First-principles data

formula	space group	case	method	remark	result
Al7C3N3	P63mc	at 300 K	r²SCAN	-	lattice thermal conductivity (a) 48 W/(m K); lattice thermal conductivity (b) 48 W/(m K); lattice thermal conductivity (c) 27 W/(m K)
orthorhombic InCuY₂S₄	Cmcm	at 300 K	r²SCAN	-	lattice thermal conductivity (a) 1.4 W/(m K); lattice thermal conductivity (b) 0.71 W/(m K); lattice thermal conductivity (c) 1.1 W/(m K)
rhombohedral RuSiP₃O₁₁	R-3c	at 300 K	r²SCAN	-	lattice thermal conductivity (a) 4.8 W/(m K); lattice thermal conductivity (b) 4.8 W/(m K); lattice thermal conductivity (c) 5.2 W/(m K)
Tm2SiO5	P21/c	at 600 K	r²SCAN	-	lattice thermal conductivity 2.1 W/(m K); isotopically pure lattice thermal conductivity 2.1 W/(m K); lattice thermal conductivity in 100 nm grains 1.8 W/(m K); lattice thermal diffusivity 0.68 mm²/s; isochoric heat capacity 3.09 MJ/(m³ K); heat capacity weighted anharmonic linewidth percent of frequency 4.2
sigma-AlTa₂	-	at 600 K	r²SCAN	metallic, and in good metals electrons carry most of the heat; the lattice part leaves out scattering by electrons, so may be too high	lattice thermal conductivity (a) 7.4 W/(m K); lattice thermal conductivity (b) 7.4 W/(m K); lattice thermal conductivity (c) 15 W/(m K)
Li4Al3Si3O12Cl	P-43n	at 300 K	r²SCAN	-	lattice thermal conductivity 8.1 W/(m K); isotopically pure lattice thermal conductivity 8.1 W/(m K); lattice thermal conductivity in 100 nm grains 4.4 W/(m K); lattice thermal diffusivity 3.9 mm²/s; isochoric heat capacity 2.09 MJ/(m³ K); heat capacity weighted anharmonic linewidth percent of frequency 1.8
orthorhombic Ti₂Zn₂SrO₇	Imm2	at 300 K	r²SCAN	-	lattice thermal conductivity 5.7 W/(m K); isotopically pure lattice thermal conductivity 5.7 W/(m K); lattice thermal conductivity in 100 nm grains 4.0 W/(m K); lattice thermal diffusivity 2.1 mm²/s; isochoric heat capacity 2.65 MJ/(m³ K); heat capacity weighted anharmonic linewidth percent of frequency 3.0
tetragonal BiGaCo₂Nb₂	I-42d	at 600 K	r²SCAN	-	lattice thermal conductivity (a) 6.6 W/(m K); lattice thermal conductivity (b) 6.6 W/(m K); lattice thermal conductivity (c) 4.8 W/(m K)
rhombohedral Al₈C₃N₄	R-3m	at 300 K	r²SCAN	metallic, and in good metals electrons carry most of the heat; the lattice part leaves out scattering by electrons, so may be too high	lattice thermal conductivity 53 W/(m K); isotopically pure lattice thermal conductivity 53 W/(m K); lattice thermal conductivity in 100 nm grains 28 W/(m K); lattice thermal diffusivity 22 mm²/s; isochoric heat capacity 2.42 MJ/(m³ K); heat capacity weighted anharmonic linewidth percent of frequency 0.54
trigonal BaSb₂O₆	P-31m	at 600 K	r²SCAN	-	lattice thermal conductivity 4.1 W/(m K); isotopically pure lattice thermal conductivity 4.1 W/(m K); lattice thermal conductivity in 100 nm grains 3.4 W/(m K); lattice thermal diffusivity 1.7 mm²/s; isochoric heat capacity 2.41 MJ/(m³ K); heat capacity weighted anharmonic linewidth percent of frequency 2.1
orthorhombic TiMgN₂	Pnma	at 300 K	r²SCAN	-	lattice thermal conductivity 21 W/(m K); isotopically pure lattice thermal conductivity 21 W/(m K); lattice thermal conductivity in 100 nm grains 11 W/(m K); lattice thermal diffusivity 8.3 mm²/s; isochoric heat capacity 2.55 MJ/(m³ K); heat capacity weighted anharmonic linewidth percent of frequency 1.8
stillwellite-type PrGeBO₅	P3₁	at 300 K	r²SCAN	-	lattice thermal conductivity (a) 2.9 W/(m K); lattice thermal conductivity (b) 2.9 W/(m K); lattice thermal conductivity (c) 5.0 W/(m K)
orthorhombic GeAsSe	Pnna	at 300 K	r²SCAN+rVV10	-	lattice thermal conductivity 3.6 W/(m K); isotopically pure lattice thermal conductivity 3.8 W/(m K); lattice thermal conductivity in 100 nm grains 2.2 W/(m K); lattice thermal diffusivity 2.4 mm²/s; isochoric heat capacity 1.51 MJ/(m³ K); heat capacity weighted anharmonic linewidth percent of frequency 0.76
monoclinic WAlO₄	C2/m	at 300 K	r²SCAN+U	-	lattice thermal conductivity 32 W/(m K); isotopically pure lattice thermal conductivity 33 W/(m K); lattice thermal conductivity in 100 nm grains 17 W/(m K); lattice thermal diffusivity 11 mm²/s; isochoric heat capacity 2.87 MJ/(m³ K); heat capacity weighted anharmonic linewidth percent of frequency 0.87
orthorhombic ErSCl	Pmmn	at 300 K	r²SCAN+rVV10	-	lattice thermal conductivity (a) 8.6 W/(m K); lattice thermal conductivity (b) 7.2 W/(m K); lattice thermal conductivity (c) 0.91 W/(m K)
cubic FeCo₅S₈	F-43m	at 300 K	r²SCAN	-	lattice thermal conductivity 21 W/(m K); isotopically pure lattice thermal conductivity 21 W/(m K); lattice thermal conductivity in 100 nm grains 9.8 W/(m K); lattice thermal diffusivity 9.1 mm²/s; isochoric heat capacity 2.35 MJ/(m³ K); heat capacity weighted anharmonic linewidth percent of frequency 0.52